Compound  Space group  Case  Functional  Result
CrRuP  Pnma  at 7.5 GPa  PBEsol+DMFT  largest screened d-shell local moment in the paramagnetic phase 2.806 Bohr magnetons; max. instantaneous d moment 3.230 Bohr magnetons
SnB$_4$S$_7$(010)  Pmn2$_1$  outermost layer Sn, subsurface B$_2$S$_2$, from the bulk band edges  r²SCAN  VBM depth below vacuum 4.87 eV